Calculated properties

* ZnTe in F-43m: the Wannier-Mott model (on r2SCAN's masses and permittivity) (remark: by the Wannier-Mott model) calculated binding energy of the exciton associated with the optical gap 0.02 eV
* Cs5AuO2Se in P4/mmm: optB88-vdW atomic volume 38.1 A^3/atom
* HfTaCr in Imma: DFT-r2SCAN bulk elastic modulus 128 GPa
* Pd8SnSb2 in C2/m: DFT-r2SCAN ħω_p (intraband, unscreened) 4.76 eV, unscreened plasma energy (minimum over polarisation directions) 4.08 eV, plasmonic figure of merit −ε′/ε″ at 633 nm 0.31, α_s (opaque sample) 38 %, T_vis of a 10 nm film 28 %, width of the energy range where the principal components of Re ε differ in sign 0.00 eV